Calculated properties

Calculations on antifluorite Rb$_2$S (#225) with DFT-PBE yield a unit-cell volume of 480.8 Å³ and a number of formula units Z of 4.
Calculations on the Ni-Pt-Ga compound Ni$_{12}$PtGa$_3$ (#123) with DFT (r2SCAN) yield a unit-cell volume of 180.6 Å³ and a number of formula units Z of 1.
Calculations on AlB2-type ZrB$_2$ with MS2 yield a unit-cell volume of 30.51 Å³ and a number of atoms in the cell of 3.
Calculations on the La-Ti-Rh compound LaTiRh (#129) with DFT (r2SCAN) yield a unit-cell volume (Z = 2) of 132.9 Å³.
With DFT (r2SCAN), we obtain for Rh6InAl4Sn (Amm2) a unit-cell volume of 353.8 Å³ and a number of formula units Z of 2.
Calculations on indium bismuth sulfide (InBiS$_4$) (#13) with MACE-MPA-0 (machine-learned potential) yield a unit-cell volume (Z = 2) of 300.6 Å³.
Calculations on cesium mercury carbide (Cs$_2$Hg$_3$C$_{22}$) (#65) with DFT (r2SCAN) yield a unit-cell volume of 757.1 Å³ and a number of formula units Z of 2.
Calculations on B2 LaMg (#221) with WC yield a unit-cell volume of 59.90 Å³ and a number of atoms in the cell of 2.
Calculations on iridium yttrium fluoride (IrYF$_6$) (#148) with DFT-PBEsol (remark: doubtful) yield a unit-cell volume (hexagonal axes, Z = 3) of 396.1 Å³ and a volume per atom of 16.50 Å³.
Calculations on Ga$_6$Se$_5$S (#156) with DFT (LDA) yield a unit-cell volume (Z = 1) of 275.8 Å³.
With DFT (r2SCAN), we obtain for the Ag-Au-Zn compound AgAu$_5$Zn$_6$ (#71) a unit-cell volume (24 atoms) of 374.6 Å³ and a volume per atom of 15.61 Å³.
With DFT (r2SCAN), we obtain for lead hafnium zirconium oxide (Pb$_2$HfZrO$_6$) (#123) a unit-cell volume (10 atoms) of 142.5 Å³.
Calculations on silver germanide (Ag$_5$Ge$_2$) (#166) with DFT-PBEsol yield a unit-cell volume (hexagonal axes) of 374.2 Å³ and a number of formula units Z of 3.
With DFT (r2SCAN), we obtain for BeSO4 (Pc) a unit-cell volume (12 atoms) of 137.6 Å³ and a volume per atom of 11.47 Å³.
With MACE-MPA-0 (machine-learned potential), we obtain for Zr$_2$N$_2$O (#139) a unit-cell volume of 182.8 Å³, a number of formula units Z of 2 and a volume per atom of 18.28 Å³.
With CHGNet 0.3.0 (machine-learned potential), we obtain for PbAl2HfO6 (P-3m1) a unit-cell volume of 123.1 Å³ and a number of formula units Z of 1.
Calculations on InAlBSb$_3$ (#8) with SevenNet-0 (machine-learned potential) yield a unit-cell volume (Z = 4) of 648.8 Å³.
Calculations on L12 Mg$_3$In with DFT-PBE yield a unit-cell volume (Z = 1) of 91.19 Å³.
Calculations on LiLuTe2 (R-3m) with PET-OMAD-S (machine-learned potential) yield a unit-cell volume (hexagonal axes, Z = 3) of 320.5 Å³.
Calculations on AsLi2Rb (Fm-3m, no. 225) with SevenNet-l3i5 (machine-learned potential) yield a unit-cell volume (Z = 4) of 364.4 Å³.
Calculations on BeCdZn2Te4 (R3m) with MACE-MPA-0 (machine-learned potential) yield a unit-cell volume (hexagonal axes, Z = 3) of 709.7 Å³.
Calculations on magnesium lead selenide (MgPbSe$_2$) (#164) with N12-SX yield a unit-cell volume of 99.44 Å³, a number of formula units Z of 1 and a volume per atom of 24.86 Å³.
With PBE+D3(BJ), we obtain for NbSbBr (#156) a unit-cell volume (3 atoms) of 69.18 Å³.
With SG4, we obtain for In4AlP4As (R3m) a unit-cell volume (hexagonal axes) of 741.5 Å³ and a number of formula units Z of 3.